* La6Co2Ni (space group P-31m): r²SCAN+rVV10 enthalpy of formation 0.02 eV/atom
* Bi₄Cu₃V₂O₁₄ (space group P-1): r2SCAN energy above the hull (EAH) 0.0 meV/atom, crystal binding energy relative to isolated atoms 4.63 eV/atom, mass density 7.27 g cm⁻³, ΔH_f (incl. SOC) -1.512 eV/atom
* Fr2NbSeCl5 (space group I4mm): PBEsol ε_s 7.3
* K₂CuF₅ (space group P4/mmm): r2SCAN average QTAIM atomic volume of K 19.1 Å3, average QTAIM atomic volume of Cu 6.8 Å3, average QTAIM atomic volume of F 14.9 Å3
* MnPd₂O₆ (space group P-31m): r²SCAN+rVV10 volume per atom 11.0 Å3/atom
* CuMnIn₄S₈ (space group R3m): r2SCAN Cu magnetic moment -0.15 μB, Mn magnetic moment 3.99 μB
* Rb3CePu2S6 (space group C2/m): r²SCAN+rVV10 separation of the two highest valence bands in the VBM spin channel 0.48 eV, separation of the valence-band edges of the two spin channels 2.17 eV
* Rb₂LiTlCl₆ (space group Fm-3m): r²SCAN+rVV10 rigidity modulus 15 GPa, tensile modulus 38 GPa
* Ca₂BiSb₂ (space group Immm), (100) biaxial strain, ε = +1.2%: HSE06 (remark: without LO-TO splitting) highest-frequency Γ mode without LO–TO splitting 179 1/cm
* Sc₂Zr₃NbN₆ (space group C2/m): r2SCAN NN Zr–N separation 2.23 Å, NN Sc–N separation 2.24 Å, NN Nb–N separation 2.26 Å
* NiCu₃Al₆ (space group P3m1): r2SCAN real dielectric function ε_1(633 nm) 9.0, optical dielectric constant (imaginary part, 633 nm) 24
* Cu₂In₂SeS₃ (space group C2), Mg in an interstitial position (Mgᵢ): a hydrogen-like model (on r²SCAN's band mass) (remark: a hydrogen-like estimate) ionisation energy of the defect's deepest level with respect to the closer band edge 0.04 eV